Within DFT-r2SCAN, Sr₃RhZn (Pmmn) is found to have an interband ε2 (0.5 eV) of 42, an interband ε2 (0.75 eV) of 25, an interband ε2 (1 eV) of 19, an interband ε2 (1.25 eV) of 16, an interband ε2 (1.5 eV) of 14 and an interband ε2 (2 eV) of 13. Sc₅Ni₄In (P4/mmm) was studied in DFT-r2SCAN, where its interband ε2 (3 eV) equals 14 and its interband ε2 (5 eV) equals 9.9. Ba2Zn2Si3 (Cmcm) was studied in DFT-r2SCAN, where its interband ε2 (3 eV) equals 18 and its interband ε2 (5 eV) equals 6.9. Ba₂Mg₄AgSn₃ (P-4m2) was studied in DFT-r2SCAN, where its interband ε2 (3 eV) equals 18 and its interband ε2 (5 eV) equals 4.6.